[r2SCAN] RaHgAs2O7 (space group P-1, triclinic): energy above the convex hull = 0.0 meV atom⁻¹, atomization energy per atom = 4.15 eV atom⁻¹, mass per unit volume = 6.63 g cm⁻³, E_form (SOC) = -1.638 eV atom⁻¹
[r2SCAN+U] (11-20)-oriented wurtzite ZnO surface (space group P6_3mc, hexagonal): surface energy γ = 1.17 J m-2
[r2SCAN] ScMg2 (space group C2/m, monoclinic): average Mg Bader charge = -0.05 e
[r2SCAN+rVV10] P-3m1 TiTe2(0001) on R32 Ni3Se2(01-12): ideal work of separation = 0.24 J m-2, shortest interfacial contact distance = 3.29 Å, contact potential difference V_CPD = 0.12 eV